First-principles data

Task: estimate the r2SCAN+rVV10 result for Sm2BiO2 [I4/mmm].
Answer: density 8.50 g/cm³, energy above competing phases -99 meV/atom and states at Fermi level 0.13 per eV per atom

Q: What does r2SCAN give for Ca2Ti6O11N2 [No. 8]?
A: The electrons per atom (filled shells, Ti 3d) is 2.0, the band centre from the valence band top (filled shells, Ti 3d) is -3.32 eV, the electrons per atom (filled shells, O 2p) is 4.9, the band centre from the valence band top (filled shells, O 2p) is -2.94 eV, the electrons per atom (filled shells, N 2p) is 4.2 and the band centre from the valence band top (filled shells, N 2p) is -1.38 eV.

Q: What does r2SCAN give for ScMnGa5 [No. 123]?
A: The log moment slope with log volume is 1.16 and the hydrostatic bulk modulus is 80.5 GPa.

Task: estimate the r2SCAN+rVV10 result for NH4AgMoS4 [No. 82].
Answer: electron density of states mass 2.3 m_e, effective density of conduction states at 300 K 8.5e+19 per cm³, distance to the next conduction band 0.05 eV, hole mass 2.0 m_e, hole density of states mass 8.3 m_e and effective density of valence states at 300 K 6e+20 per cm³

Task: estimate the r2SCAN result for TiTaNi [Fmmm].
Answer: nearest neighbours (Ni–Ni) 2.43 Å, nearest neighbours (Ti–Ni) 2.56 Å and nearest neighbours (Ta–Ni) 2.63 Å

Q: What does r2SCAN give for CeIrSi3 [No. 107]?
A: The absorption of a small sphere in water (400 to 700 nm) is 12 μm²/μm³ and the absorption of a small sphere in water (700 to 1350 nm) is 4.1 μm²/μm³.

Q: What does PBEsol give for La5ScSb6 [No. 12]?
A: The density of states within about 0.4 eV of the Fermi level is 0.225 states/eV per atom.

Q: What does r2SCAN+rVV10 give for Ba6TeSe2S3(100) [No. 12] (Ba2TeS termination above BaSeS, from the bulk band edges)?
A: The surface electron affinity is 2.60 eV.

Task: estimate the r2SCAN result for L12 LuAl3(110) (a half layer of Al termination above LuAl).
Answer: tensile surface stress averaged over directions 0.4 N/m

Task: estimate the r2SCAN result for Y4RuIr [No. 15].
Answer: mean interband ε2 from 800 to 2500 nm 34

Q: What does r2SCAN give for Ti3Nb3Si2 [No. 155]?
A: The colour CIELAB (L*) is 80, the colour CIELAB (a*) is -1, the colour CIELAB (b*) is 6 and the colour CIELAB (C*) is 6.

Q: What does r2SCAN give for Ni7Si2Sb [I4/mmm]?
A: The states at Fermi level with spin-orbit coupling is 0.48 per eV per atom.

Q: What does r2SCAN give for Tl2CaP2O6 [No. 166]?
A: The electrons per atom (filled shells, O 2p) is 5.0 and the band centre from the valence band top (filled shells, O 2p) is -3.05 eV.

Q: What does r2SCAN with HSE06 band edges give for a-Al2O3 with a largely disordered Mo3Ca metal gate, with 7 interfacial O atoms per nm² (remark: a learned potential made the glass; doubtful)?
A: The hole barrier is 4.864 eV.

Task: estimate the HSE06+SOC result for n-type carriers in Ba3ZnO4 [No. 167].
Answer: Seebeck coefficient at 600 K (doping 1e+18 per cm³) -632 μV/K, Seebeck coefficient at 600 K (doping 1e+19 per cm³) -434 μV/K, Seebeck coefficient at 600 K (doping 1e+20 per cm³) -239 μV/K and Seebeck coefficient at 600 K (doping 1e+21 per cm³) -74 μV/K

Q: What does r2SCAN+rVV10 give for Sr5CaSe6 [No. 12]?
A: The rms displacement along one axis at 0 K (Sr) is 0.043 Å, the rms displacement along one axis at 0 K (Ca) is 0.054 Å and the rms displacement along one axis at 0 K (Se) is 0.044 Å.